Nb4WRh [No. 10] / r²SCAN / bare Drude plasma energy 4.08 eV / minimum Drude plasma frequency over polarization directions 3.77 eV / lowest-energy plasmon 12.26 eV / negative of the ratio of the real to the imaginary part of the permittivity at 633 nm 0.43 / solar energy absorption of an opaque layer 32 % / luminous transmittance of a 10 nm thick film 16 %
YbPdCu4 [No. 216] / r²SCAN / V_zz(Yb) 0.00 ×10²¹ V/m² / V_zz(Pd) 0.00 ×10²¹ V/m² / V_zz(Cu) -3.45 ×10²¹ V/m² / Cu quadrupolar asymmetry parameter η_Q 0.00 / magnitude of C_Q(Cu) 18.3 MHz / highest ν_NQR(Cu) 9.17 MHz
TlInSb4 [No. 191], superlattice period 1 + 1 / TPSS (remark: doubtful: it includes the strain energy of another functional's geometry) / formation energy from the elements 0.04 eV per atom
MgCrSe2 [No. 123] / r²SCAN / maximum sphere-projected spin moment 3.68 μB